Simulation summary

## ZnMn2Te4 [Fd-3m]
r2SCAN+rVV10 results
site moments (Zn): 0.04 μB
site moments (Mn): 4.10 μB
site moments (Te): -0.10 μB

## NaSrCrO4 [P21/m]
r2SCAN+U results
site moments (Cr): 0.76 μB

## SrYMn2O6 [#31]
r2SCAN+U results
site moments (Mn): 3.12 μB

## Pa8HfS17 [C2/m]
r2SCAN meta-GGA results
site moments (Hf): 0.11 μB

## CsPuHCl6 [#1]
r2SCAN+rVV10 results
site moments (Pu): 3.81 μB

## BaZnAl [P-6m2]
r2SCAN meta-GGA results
site moments (Al): 0.05 μB

## NiPt3 [#65]
r2SCAN meta-GGA results
site moments (Ni): 1.13 μB

## MgVNi14 [#123]
r2SCAN meta-GGA results
site moments (V): -0.59 μB

## Cs3CrO4 [#5]
r2SCAN+U results
site moments (Cr): 0.78 μB

## NiRhP6 [#12]
r2SCAN meta-GGA results
site moments (Ni): 0.13 μB

## BaCaMg2Ni [#123]
r2SCAN meta-GGA results
site moments (Ba): 0.17 μB
site moments (Ni): 0.18 μB

## Y2Ni3PtGe4 [P-4m2]
r2SCAN meta-GGA results
site moments (Pt): 0.14 μB